Computed values

Calculations on Cs2SrI2Cl2 (No. 139) with r²SCAN + SOC yield a r2SCAN+SOC band gap of 4.59 eV. Calculations on ZrBr4 (No. 13) with r²SCAN + SOC yield a r2SCAN+SOC band gap of 3.03 eV. Calculations on AlAsS3 (No. 12) with r²SCAN + SOC yield a r2SCAN+SOC band gap of 1.42 eV. Calculations on BiZnO2F (P4mm) with r²SCAN + SOC yield a r2SCAN+SOC band gap of 1.34 eV. Calculations on Li7NbN4 (No. 137) with r²SCAN + SOC yield a r2SCAN+SOC band gap of 3.39 eV. With r²SCAN + SOC, we obtain for C11H11NO2 (P21/m) a r2SCAN+SOC band gap of 3.13 eV. Calculations on RbBaAlH6 (No. 216) with r²SCAN + SOC yield a r2SCAN+SOC band gap of 3.45 eV. With r²SCAN + SOC, we obtain for Sr2BN2Br (No. 166) a r2SCAN+SOC band gap of 2.84 eV.